Computed values

Task: estimate the r²SCAN shifted to the HSE06 gap result for MoZnSr2O6 (C2/m).
Answer: direct-transition absorption onset at α = 1 × 10⁴ cm⁻¹ 3.78 eV, calculated onset–gap separation (E_onset − E_gap) 0.16 eV, direct-transition absorption onset at α = 10 × 10⁴ cm⁻¹ 3.90 eV, α_dir(589 nm) 0.00 per μm and limiting efficiency of a 0.5-micrometre-thick solar cell based on the direct absorption spectrum 0.3 %

Q: What does r²SCAN+rVV10 shifted to the HSE06 gap give for BaSrSiS4 (P21/m)?
A: The direct-transition absorption onset at α = 1 × 10⁴ cm⁻¹ is 4.35 eV, the calculated onset–gap separation (E_onset − E_gap) is 0.39 eV, the direct-transition absorption onset at α = 10 × 10⁴ cm⁻¹ is 4.90 eV, the α_dir(589 nm) is 0.00 per μm and the limiting efficiency of a 0.5-micrometre-thick solar cell based on the direct absorption spectrum is 0.0 %.

Q: What does r²SCAN+rVV10 shifted to the HSE06 gap give for TmGdRb2S4 (P-3m1) (remark: 4f levels left out)?
A: The direct-transition absorption onset at α = 1 × 10⁴ cm⁻¹ is 3.68 eV, the calculated onset–gap separation (E_onset − E_gap) is 0.43 eV, the direct-transition absorption onset at α = 10 × 10⁴ cm⁻¹ is 3.90 eV, the α_dir(589 nm) is 0.00 per μm and the limiting efficiency of a 0.5-micrometre-thick solar cell based on the direct absorption spectrum is 1.1 %.

Q: What does r²SCAN shifted to the HSE06 gap give for MoPr2Te4O14 (P-1) (remark: 4f levels left out)?
A: The direct-transition absorption onset at α = 1 × 10⁴ cm⁻¹ is 4.76 eV, the calculated onset–gap separation (E_onset − E_gap) is 0.33 eV, the direct-transition absorption onset at α = 10 × 10⁴ cm⁻¹ is 5.04 eV, the α_dir(589 nm) is 0.00 per μm and the limiting efficiency of a 0.5-micrometre-thick solar cell based on the direct absorption spectrum is 0.0 %.

Task: estimate the r²SCAN+rVV10 shifted to the HSE06 gap result for BNH2F2 (Cmc21).
Answer: direct-transition absorption onset at α = 1 × 10⁴ cm⁻¹ 9.99 eV, calculated onset–gap separation (E_onset − E_gap) 0.06 eV, direct-transition absorption onset at α = 10 × 10⁴ cm⁻¹ 11.30 eV, α_dir(589 nm) 0.00 per μm and limiting efficiency of a 0.5-micrometre-thick solar cell based on the direct absorption spectrum 0.0 %

Task: estimate the r²SCAN+U shifted to the HSE06 gap result for MnNaP2O7 (P21).
Answer: direct-transition absorption onset at α = 1 × 10⁴ cm⁻¹ 3.27 eV, calculated onset–gap separation (E_onset − E_gap) 0.04 eV, direct-transition absorption onset at α = 10 × 10⁴ cm⁻¹ 3.42 eV, α_dir(589 nm) 0.00 per μm and limiting efficiency of a 0.5-micrometre-thick solar cell based on the direct absorption spectrum 2.4 %

Task: estimate the r²SCAN+U shifted to the HSE06 gap result for Fe2Cs8O7 (P21/c).
Answer: direct-transition absorption onset at α = 1 × 10⁴ cm⁻¹ 3.23 eV, calculated onset–gap separation (E_onset − E_gap) 0.21 eV, direct-transition absorption onset at α = 10 × 10⁴ cm⁻¹ 4.20 eV, α_dir(589 nm) 0.00 per μm and limiting efficiency of a 0.5-micrometre-thick solar cell based on the direct absorption spectrum 2.5 %

Q: What does r²SCAN+rVV10 shifted to the HSE06 gap give for C9H10AgNO2 (P21)?
A: The direct-transition absorption onset at α = 1 × 10⁴ cm⁻¹ is 4.91 eV, the calculated onset–gap separation (E_onset − E_gap) is 0.11 eV, the direct-transition absorption onset at α = 10 × 10⁴ cm⁻¹ is 5.17 eV, the α_dir(589 nm) is 0.00 per μm and the limiting efficiency of a 0.5-micrometre-thick solar cell based on the direct absorption spectrum is 0.0 %.

Q: What does r²SCAN+rVV10 shifted to the HSE06 gap give for VSbF10 (P-1)?
A: The direct-transition absorption onset at α = 1 × 10⁴ cm⁻¹ is 4.77 eV, the calculated onset–gap separation (E_onset − E_gap) is 0.17 eV, the direct-transition absorption onset at α = 10 × 10⁴ cm⁻¹ is 5.41 eV, the α_dir(589 nm) is 0.00 per μm and the limiting efficiency of a 0.5-micrometre-thick solar cell based on the direct absorption spectrum is 0.0 %.

Task: estimate the r²SCAN+rVV10 shifted to the HSE06 gap result for CdSrCsBr5 (C2/c).
Answer: direct-transition absorption onset at α = 1 × 10⁴ cm⁻¹ 4.73 eV, calculated onset–gap separation (E_onset − E_gap) 0.06 eV, direct-transition absorption onset at α = 10 × 10⁴ cm⁻¹ 5.30 eV, α_dir(589 nm) 0.00 per μm and limiting efficiency of a 0.5-micrometre-thick solar cell based on the direct absorption spectrum 0.0 %

Q: What does r²SCAN+rVV10 shifted to the HSE06 gap give for K2CaSnSe4 (I-42m)?
A: The direct-transition absorption onset at α = 1 × 10⁴ cm⁻¹ is 2.97 eV, the calculated onset–gap separation (E_onset − E_gap) is 0.09 eV, the direct-transition absorption onset at α = 10 × 10⁴ cm⁻¹ is 3.28 eV, the α_dir(589 nm) is 0.00 per μm and the limiting efficiency of a 0.5-micrometre-thick solar cell based on the direct absorption spectrum is 4.8 %.

Q: What does r²SCAN+rVV10 shifted to the HSE06 gap give for ZnGdFrSe3 (Cmcm)?
A: The direct-transition absorption onset at α = 1 × 10⁴ cm⁻¹ is 3.16 eV, the calculated onset–gap separation (E_onset − E_gap) is 0.16 eV, the direct-transition absorption onset at α = 10 × 10⁴ cm⁻¹ is 3.47 eV, the α_dir(589 nm) is 0.00 per μm and the limiting efficiency of a 0.5-micrometre-thick solar cell based on the direct absorption spectrum is 3.1 %.

Q: What does r²SCAN shifted to the HSE06 gap give for BiLi6NaO6 (R-3m)?
A: The direct-transition absorption onset at α = 1 × 10⁴ cm⁻¹ is 3.64 eV, the calculated onset–gap separation (E_onset − E_gap) is 0.59 eV, the direct-transition absorption onset at α = 10 × 10⁴ cm⁻¹ is 3.89 eV, the α_dir(589 nm) is 0.00 per μm and the limiting efficiency of a 0.5-micrometre-thick solar cell based on the direct absorption spectrum is 0.6 %.

Task: estimate the r²SCAN shifted to the HSE06 gap result for MgTlNaF6 (P42nm).
Answer: direct-transition absorption onset at α = 1 × 10⁴ cm⁻¹ 5.85 eV, calculated onset–gap separation (E_onset − E_gap) 0.38 eV, direct-transition absorption onset at α = 10 × 10⁴ cm⁻¹ 6.19 eV, α_dir(589 nm) 0.00 per μm and limiting efficiency of a 0.5-micrometre-thick solar cell based on the direct absorption spectrum 0.0 %

Q: What does r²SCAN+rVV10 shifted to the HSE06 gap give for ThNa3Br7 (Cm)?
A: The direct-transition absorption onset at α = 1 × 10⁴ cm⁻¹ is 4.99 eV, the calculated onset–gap separation (E_onset − E_gap) is 0.08 eV, the direct-transition absorption onset at α = 10 × 10⁴ cm⁻¹ is 5.11 eV, the α_dir(589 nm) is 0.00 per μm and the limiting efficiency of a 0.5-micrometre-thick solar cell based on the direct absorption spectrum is 0.0 %.

Q: What does r²SCAN shifted to the HSE06 gap give for Fr3ZnH5 (I4/mcm)?
A: The direct-transition absorption onset at α = 1 × 10⁴ cm⁻¹ is 3.41 eV, the calculated onset–gap separation (E_onset − E_gap) is 0.08 eV, the direct-transition absorption onset at α = 10 × 10⁴ cm⁻¹ is 4.68 eV, the α_dir(589 nm) is 0.00 per μm and the limiting efficiency of a 0.5-micrometre-thick solar cell based on the direct absorption spectrum is 1.5 %.

Task: estimate the r²SCAN+rVV10 shifted to the HSE06 gap result for SmCsSe2 (R-3m) (remark: 4f levels left out).
Answer: direct-transition absorption onset at α = 1 × 10⁴ cm⁻¹ 3.22 eV, calculated onset–gap separation (E_onset − E_gap) 0.66 eV, direct-transition absorption onset at α = 10 × 10⁴ cm⁻¹ 3.30 eV, α_dir(589 nm) 0.00 per μm and limiting efficiency of a 0.5-micrometre-thick solar cell based on the direct absorption spectrum 2.1 %

Task: estimate the r²SCAN shifted to the HSE06 gap result for Cr2Ba3H12 (P-3m1).
Answer: direct-transition absorption onset at α = 1 × 10⁴ cm⁻¹ 4.63 eV, calculated onset–gap separation (E_onset − E_gap) 0.24 eV, direct-transition absorption onset at α = 10 × 10⁴ cm⁻¹ 5.25 eV, α_dir(589 nm) 0.00 per μm and limiting efficiency of a 0.5-micrometre-thick solar cell based on the direct absorption spectrum 0.0 %

Q: What does r²SCAN shifted to the HSE06 gap give for Sr3ScB3O9 (R-3)?
A: The direct-transition absorption onset at α = 1 × 10⁴ cm⁻¹ is 6.73 eV, the calculated onset–gap separation (E_onset − E_gap) is 0.06 eV, the direct-transition absorption onset at α = 10 × 10⁴ cm⁻¹ is 6.81 eV, the α_dir(589 nm) is 0.00 per μm and the limiting efficiency of a 0.5-micrometre-thick solar cell based on the direct absorption spectrum is 0.0 %.

Q: What does r²SCAN+U shifted to the HSE06 gap give for MnCoMg14O16 (P4/mmm)?
A: The direct-transition absorption onset at α = 1 × 10⁴ cm⁻¹ is 5.15 eV, the calculated onset–gap separation (E_onset − E_gap) is 1.55 eV, the direct-transition absorption onset at α = 10 × 10⁴ cm⁻¹ is 6.37 eV, the α_dir(589 nm) is 0.00 per μm and the limiting efficiency of a 0.5-micrometre-thick solar cell based on the direct absorption spectrum is 0.1 %.

Task: estimate the r²SCAN+rVV10 shifted to the HSE06 gap result for YLiCsCl5 (C2/c).
Answer: direct-transition absorption onset at α = 1 × 10⁴ cm⁻¹ 6.39 eV, calculated onset–gap separation (E_onset − E_gap) 0.19 eV, direct-transition absorption onset at α = 10 × 10⁴ cm⁻¹ 6.61 eV, α_dir(589 nm) 0.00 per μm and limiting efficiency of a 0.5-micrometre-thick solar cell based on the direct absorption spectrum 0.0 %

Q: What does r²SCAN+U+rVV10 shifted to the HSE06 gap give for FeLiKBr4 (I-4)?
A: The direct-transition absorption onset at α = 1 × 10⁴ cm⁻¹ is 4.02 eV, the calculated onset–gap separation (E_onset − E_gap) is 0.31 eV, the direct-transition absorption onset at α = 10 × 10⁴ cm⁻¹ is 5.00 eV, the α_dir(589 nm) is 0.00 per μm and the limiting efficiency of a 0.5-micrometre-thick solar cell based on the direct absorption spectrum is 0.1 %.

Task: estimate the r²SCAN shifted to the HSE06 gap result for Cu2Nd4O7 (C2/m) (remark: 4f levels left out).
Answer: direct-transition absorption onset at α = 1 × 10⁴ cm⁻¹ 3.55 eV, calculated onset–gap separation (E_onset − E_gap) 0.34 eV, direct-transition absorption onset at α = 10 × 10⁴ cm⁻¹ 3.91 eV, α_dir(589 nm) 0.00 per μm and limiting efficiency of a 0.5-micrometre-thick solar cell based on the direct absorption spectrum 0.8 %

Task: estimate the r²SCAN+U shifted to the HSE06 gap result for CrCmO3 (Pnma).
Answer: direct-transition absorption onset at α = 1 × 10⁴ cm⁻¹ 4.54 eV, calculated onset–gap separation (E_onset − E_gap) 0.22 eV, direct-transition absorption onset at α = 10 × 10⁴ cm⁻¹ 5.05 eV, α_dir(589 nm) 0.00 per μm and limiting efficiency of a 0.5-micrometre-thick solar cell based on the direct absorption spectrum 0.0 %

Task: estimate the r²SCAN+U shifted to the HSE06 gap result for Mn2Ca3Si4O14 (C2/c).
Answer: direct-transition absorption onset at α = 1 × 10⁴ cm⁻¹ 4.07 eV, calculated onset–gap separation (E_onset − E_gap) 0.29 eV, direct-transition absorption onset at α = 10 × 10⁴ cm⁻¹ 4.95 eV, α_dir(589 nm) 0.00 per μm and limiting efficiency of a 0.5-micrometre-thick solar cell based on the direct absorption spectrum 0.1 %

Q: What does r²SCAN+U+rVV10 shifted to the HSE06 gap give for V5MnCl12 (C2/m)?
A: The direct-transition absorption onset at α = 1 × 10⁴ cm⁻¹ is 4.17 eV, the calculated onset–gap separation (E_onset − E_gap) is 0.23 eV, the direct-transition absorption onset at α = 10 × 10⁴ cm⁻¹ is 5.41 eV, the α_dir(589 nm) is 0.00 per μm and the limiting efficiency of a 0.5-micrometre-thick solar cell based on the direct absorption spectrum is 0.0 %.

Q: What does r²SCAN+rVV10 shifted to the HSE06 gap give for C7H8OS2 (Pca21)?
A: The direct-transition absorption onset at α = 1 × 10⁴ cm⁻¹ is 3.63 eV, the calculated onset–gap separation (E_onset − E_gap) is 0.00 eV, the direct-transition absorption onset at α = 10 × 10⁴ cm⁻¹ is 3.73 eV, the α_dir(589 nm) is 0.00 per μm and the limiting efficiency of a 0.5-micrometre-thick solar cell based on the direct absorption spectrum is 0.8 %.

Task: estimate the r²SCAN+rVV10 shifted to the HSE06 gap result for YCsGeCl6 (P312).
Answer: direct-transition absorption onset at α = 1 × 10⁴ cm⁻¹ 5.02 eV, calculated onset–gap separation (E_onset − E_gap) 0.02 eV, direct-transition absorption onset at α = 10 × 10⁴ cm⁻¹ 5.05 eV, α_dir(589 nm) 0.00 per μm and limiting efficiency of a 0.5-micrometre-thick solar cell based on the direct absorption spectrum 0.0 %

Task: estimate the r²SCAN shifted to the HSE06 gap result for GaLaBaO4 (P21/m).
Answer: direct-transition absorption onset at α = 1 × 10⁴ cm⁻¹ 5.24 eV, calculated onset–gap separation (E_onset − E_gap) 0.05 eV, direct-transition absorption onset at α = 10 × 10⁴ cm⁻¹ 6.09 eV, α_dir(589 nm) 0.00 per μm and limiting efficiency of a 0.5-micrometre-thick solar cell based on the direct absorption spectrum 0.0 %

Task: estimate the r²SCAN+U+rVV10 shifted to the HSE06 gap result for VScNaBr6 (P-31c).
Answer: direct-transition absorption onset at α = 1 × 10⁴ cm⁻¹ 3.24 eV, calculated onset–gap separation (E_onset − E_gap) 0.09 eV, direct-transition absorption onset at α = 10 × 10⁴ cm⁻¹ 3.38 eV, α_dir(589 nm) 0.00 per μm and limiting efficiency of a 0.5-micrometre-thick solar cell based on the direct absorption spectrum 1.7 %

Q: What does r²SCAN shifted to the HSE06 gap give for Sc2(TeO3)3 (P63/m)?
A: The direct-transition absorption onset at α = 1 × 10⁴ cm⁻¹ is 5.43 eV, the calculated onset–gap separation (E_onset − E_gap) is 0.23 eV, the direct-transition absorption onset at α = 10 × 10⁴ cm⁻¹ is 5.76 eV, the α_dir(589 nm) is 0.00 per μm and the limiting efficiency of a 0.5-micrometre-thick solar cell based on the direct absorption spectrum is 0.0 %.

Task: estimate the r²SCAN shifted to the HSE06 gap result for SrZr6O2F22 (P63mc).
Answer: direct-transition absorption onset at α = 1 × 10⁴ cm⁻¹ 6.78 eV, calculated onset–gap separation (E_onset − E_gap) 0.00 eV, direct-transition absorption onset at α = 10 × 10⁴ cm⁻¹ 7.22 eV, α_dir(589 nm) 0.00 per μm and limiting efficiency of a 0.5-micrometre-thick solar cell based on the direct absorption spectrum 0.0 %